{"formula": "BiAlSe3", "sg": "R3c", "xc": "MACE-MPA-0 (machine-learned potential)", "cell volume V (hexagonal axes) [Å³]": 769.7, "number of atoms in the cell": 30}
{"formula": "Dy4S3Br", "sg": "P6_3/mmc", "xc": "r²SCAN", "cell volume [Å³]": 351.4, "number of formula units Z": 2}
{"formula": "Mg10TlCd", "sg": "C2", "xc": "PET-MAD-S 1.6 (machine-learned potential)", "cell volume V (Z = 2) [Å³]": 537.9, "volume per atom [Å³]": 22.41}
{"formula": "Li2AgSbO4", "sg": "P-6m2", "xc": "PET-MAD-S 1.6 (machine-learned potential)", "unit-cell volume [Å³]": 105.2, "number of formula units Z": 1}
{"formula": "RbKAl2O4", "sg": "Pbca", "xc": "r²SCAN", "volume of the conventional unit cell [Å³]": 947.2, "number of atoms in the cell": 64, "volume per atom [Å³]": 14.80}
{"formula": "half-Heusler ZrPdGe", "sg": "F-43m", "xc": "r²SCAN", "volume of the unit cell (Z = 4) [Å³]": 230.6, "volume per atom [Å³]": 19.22}
{"formula": "NbP", "sg": "I4_1md", "xc": "GGA-PBE", "unit cell volume [Å³]": 129.2, "number of atoms in the cell": 8, "volume per atom [Å³]": 16.15}
{"formula": "La2YIr2", "sg": "P4/mbm", "xc": "r²SCAN", "volume of the unit cell (10 atoms) [Å³]": 251.6, "volume per atom [Å³]": 25.16}
{"formula": "ScGa2Al3N6", "sg": "P1", "xc": "r²SCAN", "volume of the conventional unit cell [Å³]": 136.4, "number of atoms in the cell": 12}
{"formula": "Ba2Ti2Si3O12", "sg": "P213", "xc": "r²SCAN", "volume of the conventional unit cell (76 atoms) [Å³]": 997.1}
{"formula": "YInCO", "sg": "R-3m", "xc": "SevenNet-0 (machine-learned potential)", "volume of the unit cell (hexagonal axes) [Å³]": 384.4, "number of formula units Z": 6, "volume per atom [Å³]": 16.02}
{"formula": "A15 Nb3Ga", "sg": "Pm-3n", "xc": "GGA-PBEsol", "cell volume V (8 atoms) [Å³]": 134.1}
{"formula": "TiCu2Ni3", "sg": "Imm2", "xc": "OFR2", "conventional cell volume [Å³]": 140.3, "number of formula units Z": 2}
{"formula": "CsLiSrI4", "sg": "P2_1/m", "xc": "r²SCAN+rVV10", "unit-cell volume [Å³]": 578.3, "number of atoms in the cell": 14}
{"formula": "Cd3Hg9S10Se2", "sg": "Pm", "xc": "Stillinger-Weber (force field)", "cell volume [Å³]": 612.5, "number of formula units Z": 1}
{"formula": "Na2BeF4", "sg": "Fddd", "xc": "r²SCAN", "cell volume [Å³]": 659.7, "number of atoms in the cell": 56}
{"formula": "Na2O", "sg": "Fm-3m", "xc": "PET-OMAD-S (machine-learned potential)", "unit cell volume (12 atoms) [Å³]": 170.1}
{"formula": "Ti3Pt3Pb2Si", "sg": "P3m1", "xc": "r²SCAN", "unit cell volume (Z = 1) [Å³]": 175.0}
{"formula": "LiGaAs2O7", "sg": "C2", "xc": "vdW-DF-C09", "conventional cell volume (22 atoms) [Å³]": 254.3}
{"formula": "Rb2CN2", "sg": "C2/m", "xc": "GGA-PBEsol", "volume of the conventional unit cell (10 atoms) [Å³]": 201.3}
{"formula": "TaNb3As2N2", "sg": "Cm", "xc": "r²SCAN", "conventional cell volume [Å³]": 225.2, "number of formula units Z": 2, "volume per atom [Å³]": 14.08}
{"formula": "SrPb2Br5Cl", "sg": "Cm", "xc": "PET-OMat-S (machine-learned potential)", "unit cell volume (18 atoms) [Å³]": 659.2}
{"formula": "TlNbO4", "sg": "P2/c", "xc": "SevenNet-0+D3(BJ) (machine-learned potential)", "cell volume V (Z = 2) [Å³]": 155.2}
{"formula": "rhombohedral Bi", "sg": "R-3m", "xc": "r²SCAN+D4", "unit cell volume (hexagonal axes) [Å³]": 215.6, "number of atoms in the cell": 6}
{"formula": "ScAuGaAl4", "sg": "P4/mmm", "xc": "r²SCAN", "unit cell volume [Å³]": 123.8, "number of formula units Z": 1, "volume per atom [Å³]": 17.69}
{"formula": "t-ZrO2", "xc": "r²SCAN", "volume of the conventional unit cell [Å³]": 67.85, "number of formula units Z": 2}
{"formula": "Ba2MgMoO6", "sg": "R-3m", "xc": "r²SCAN+rVV10", "cell volume (hexagonal axes, 60 atoms) [Å³]": 817.2}
{"formula": "Na6UMo4O18", "sg": "P-1", "xc": "r²SCAN", "conventional cell volume [Å³]": 870.6, "number of atoms in the cell": 58}
{"formula": "ordered Sn0.5Ge2.5C", "sg": "Pmm2", "xc": "r²SCAN", "unit cell volume (8 atoms) [Å³]": 136.2, "volume per atom [Å³]": 17.03}
{"formula": "Sr3Au6Zn3AlGa2", "sg": "F222", "xc": "GGA-PBEsol", "volume of the conventional unit cell (60 atoms) [Å³]": 1262, "volume per atom [Å³]": 21.04}
{"formula": "CaYZn", "sg": "Cm", "xc": "SevenNet-0 (machine-learned potential)", "cell volume V (Z = 2) [Å³]": 168.8}
{"formula": "Ca3PaZr2P6", "sg": "C2/m", "xc": "r²SCAN", "unit-cell volume [Å³]": 529.0, "number of formula units Z": 2}